DFT results

[r2SCAN+U] Ni0.375Mg0.625TiO3 (space group R-3), random-alloy phase: mixing enthalpy = -1.1 meV atom⁻¹, alloy interaction parameter = -0.024 eV per shared site, mass per unit volume = 4.33 g cm⁻³, V/V_Vegard − 1 = 0.0 %
[r2SCAN meta-GGA] La3Ir0.875Nb0.125O7 (space group Cmcm), random alloy: mixing enthalpy = -2.9 meV atom⁻¹, alloy interaction parameter = -0.297 eV per shared site, mass per unit volume = 7.31 g cm⁻³, V/V_Vegard − 1 = 0.5 %
[r2SCAN meta-GGA] Ta2.25Nb0.75B2 (space group P4/mbm), random-alloy phase: mixing enthalpy = -0.1 meV atom⁻¹, alloy interaction parameter = -0.001 eV per shared site, mass per unit volume = 13.14 g cm⁻³, V/V_Vegard − 1 = 0.0 %
[r2SCAN+rVV10] Mo0.359W0.641S2 (space group R3m), random-alloy phase: mixing enthalpy = -1.5 meV atom⁻¹, alloy interaction parameter = -0.020 eV per shared site, mass per unit volume = 6.62 g cm⁻³, V/V_Vegard − 1 = 0.1 %
[r2SCAN meta-GGA] V1.5Sb0.5O5 (space group C2/c), random-alloy phase: mixing enthalpy = 1.1 meV atom⁻¹, alloy interaction parameter = 0.020 eV per shared site, mass per unit volume = 4.87 g cm⁻³, V/V_Vegard − 1 = 0.5 %
[r2SCAN meta-GGA] La0.25Mg0.75CoGe (space group P4/nmm), random-alloy phase: mixing enthalpy = 30.1 meV atom⁻¹, alloy interaction parameter = 0.481 eV per shared site, mass per unit volume = 6.05 g cm⁻³, V/V_Vegard − 1 = 2.1 %
[r2SCAN+rVV10] Pt0.952Ir0.048S2 (space group P-3m1), random-alloy phase: mixing enthalpy = 0.1 meV atom⁻¹, alloy interaction parameter = 0.006 eV per shared site, total spin moment per atom = 0.00 Bohr magnetons per atom, mass per unit volume = 7.86 g cm⁻³, V/V_Vegard − 1 = -1.9 %
[r2SCAN+rVV10] CuGaTe1.792Se0.208 (space group I-42d), random-alloy phase: mixing enthalpy = 6.5 meV atom⁻¹, alloy interaction parameter = 0.139 eV per shared site, mass per unit volume = 5.97 g cm⁻³, V/V_Vegard − 1 = 0.0 %
[r2SCAN+rVV10] Hf0.37Zr0.63Se2 (space group P-3m1), random-alloy phase: mixing enthalpy = 0.4 meV atom⁻¹, alloy interaction parameter = 0.005 eV per shared site, mass per unit volume = 6.12 g cm⁻³, V/V_Vegard − 1 = 0.0 %
[r2SCAN+U] Zn0.75Fe0.25V2O4 (space group I4_1/a), random-alloy phase: mixing enthalpy = 1.3 meV atom⁻¹, alloy interaction parameter = 0.049 eV per shared site, mass per unit volume = 5.08 g cm⁻³, V/V_Vegard − 1 = 0.1 %
[r2SCAN+rVV10] Cu0.625Ag0.375AlTe2 (space group I-42d), random alloy: mixing enthalpy = 5.6 meV atom⁻¹, alloy interaction parameter = 0.096 eV per shared site, mass per unit volume = 5.34 g cm⁻³, V/V_Vegard − 1 = -0.1 %